Simulation summary

In3Cu5O4 in C2/m / DFT-PBEsol / unit cell volume (24 atoms) 384.1 Å³ / volume per atom 16.01 Å³
GeC in P-6m2 / DFT-r2SCAN / cell volume V (8 atoms) 97.00 Å³ / volume per atom 12.13 Å³
HfPd7 in Fm-3m / DFT-r2SCAN / cell volume V 492.2 Å³ / number of atoms in the cell 32 / volume per atom 15.38 Å³
AlNi in R-3m / HISS / unit cell volume (hexagonal axes) 72.74 Å³ / number of atoms in the cell 6 / volume per atom 12.12 Å³
LaRuSiO5 in C2/c / DFT-r2SCAN / conventional cell volume 392.6 Å³ / number of atoms in the cell 32
VRuIrPt in Pmmm / r2SCAN-L / unit cell volume 56.57 Å³ / number of atoms in the cell 4 / volume per atom 14.14 Å³
TaNbWMo in F-43m / DFT-r2SCAN / unit cell volume (16 atoms) 268.3 Å³ / volume per atom 16.77 Å³
Ba4BiInO8 in Cmmm / DFT-r2SCAN / cell volume 483.6 Å³ / number of atoms in the cell 28
HfNiSi in Pnma / DFT-PBEsol / cell volume V (Z = 4) 170.9 Å³
AgGaSn in Imm2 / DFT-r2SCAN / volume of the unit cell 260.9 Å³ / number of atoms in the cell 12
MoP4 in C2/c / DFT-r2SCAN / volume of the unit cell (20 atoms) 325.8 Å³
CsKMg2Sb2 in P4mm / r2SCAN+SOC / cell volume V (6 atoms) 210.4 Å³
CoRh7 in Fm-3m / DFT-r2SCAN / volume of the conventional unit cell 432.3 Å³ / number of atoms in the cell 32
Mn3MoO6 in R3 / r2SCAN+U / volume of the conventional unit cell (hexagonal axes, Z = 3) 341.1 Å³ / volume per atom 11.37 Å³
Ge5C3 in P-43m / PET-OMAD-S (machine-learned potential) / volume of the conventional unit cell (8 atoms) 114.6 Å³
CoAl4 in I4/m / DFT-PBEsol / cell volume 138.4 Å³ / number of formula units Z 2